Simulation summary

With HSE06, we obtain for orthorhombic Ca2EuZn2 in Cmmm, #65 (remark: another spin order may be lower) a total magnetic moment of 7.67 μB/formula unit.
Calculations on monoclinic HfPbSe4Tl2 in C2/c, #15 with r2SCAN+rVV10 yield a net moment m per formula unit of 0.00 μB.
Calculations on Sr3CuCrO6 in C2/c with r2SCAN yield a magnetic moment of 0.03 μB/formula unit.
With r2SCAN, we obtain for rhombohedral CNZr2 in R-3m, #166 a magnetic moment per formula unit of 0.00 μB.
With PBE, we obtain for altaite (lead(II) telluride) a total magnetic moment of 0.00 μB per formula unit.
Calculations on CaRuPb2O6 in P21/c with PBEsol yield a total magnetic moment of 1.48 μB per formula unit.
Calculations on tetragonal titanium ditelluride in P42/mnm, #136 with r2SCAN yield a net moment of 0.00 μB/formula unit.
With r2SCAN+U, we obtain for orthorhombic Ba4Cu5FeO14Y2 in Cmmm, #65 a magnetic moment of 0.00 μB per formula unit.
With PBEsol, we obtain for tetragonal As3Ce2Ir4Mn in P-4m2, #115 (remark: not the ground state) a net magnetic moment of 2.42 μB per formula unit.
Calculations on YNiO3 in R-3c with PBEsol yield a magnetic moment of 0.29 μB per formula unit.
Calculations on tetragonal Co3O9P2 in I4cm, #108 with PBE+U (remark: another spin order may be lower) yield a net moment per formula unit of 3.00 μB.
With r2SCAN+U, we obtain for CaLaCrVO6 in Pc a total magnetic moment per formula unit of 0.00 μB.
With r2SCAN, we obtain for triclinic F6NbY in P-1, #2 a magnetic moment of 0.00 μB per formula unit.
With r2SCAN, we obtain for Fe3Ga5O12 in P-3m1 a total spin moment of 0.00 μB per formula unit.
Calculations on orthorhombic H4Rb2Zn in Pnma, #62 with r2SCAN yield a net moment of 0.00 μB/formula unit.
Calculations on hexagonal Co7Mo in P-6m2, #187 with r2SCAN (remark: doubtful; another spin order may be lower) yield a magnetic moment per formula unit of 9.64 μB.
Calculations on monoclinic MgRu3Sb3 in Pm, #6 with r2SCAN+rVV10 yield a magnetic moment of 0.00 μB per formula unit.
With r2SCAN, we obtain for triclinic F6FeIn in P-1, #2 a net magnetic moment of 0.00 μB per formula unit.
Calculations on tetragonal Pb2Y in I4/mmm, #139 with r2SCAN yield a net moment m per formula unit of 0.62 μB.
With r2SCAN+rVV10, we obtain for tetragonal CdPb4Te5 in I4/m, #87 a total magnetic moment of 0.00 μB/formula unit.
With r2SCAN+rVV10, we obtain for tetragonal HfHgS4Tl2 in I-42m, #121 a net magnetic moment of 0.00 μB per formula unit.
With revTPSS, we obtain for rhombohedral Cr3Li2O8Te in R-3m, #166 (remark: another spin order may be lower) a total magnetic moment of 8.03 μB per formula unit.
With r2SCAN, we obtain for hexagonal Ir3PZr5 in P63/mcm, #193 a net moment m per formula unit of 0.00 μB.
Calculations on CuGeO3 in Pnma with r2SCAN+U yield a net magnetic moment of 0.00 μB/formula unit.
With r2SCAN, we obtain for tetragonal Mo8W in I4/mmm, #139 a magnetic moment of 0.00 μB/formula unit.
Calculations on orthorhombic Cu3NiO6 in Cmmm, #65 with PBEsol+SOC yield a magnetic moment per formula unit of 1.36 μB.
Calculations on CuAu-ordered AIS with r2SCAN+rVV10 yield a total spin moment of 0.00 μB/formula unit.
With SCAN0, we obtain for MgCd2CuO4 in Cmmm (remark: another spin order may be lower) a magnetic moment of 1.00 μB per formula unit.
With PBE, we obtain for D019 Fe3Sn a total magnetic moment of 6.92 μB per formula unit.
Calculations on Li3SrAlO4 in P1 with r2SCAN+rVV10 yield a net moment m per formula unit of 0.00 μB.
With r2SCAN+rVV10, we obtain for Be(SCN)2 in P-4m2 a net magnetic moment of 0.00 μB/formula unit.
With r2SCAN, we obtain for rhombohedral AgCoPd2 in R-3m, #166 a total magnetic moment of 2.50 μB per formula unit.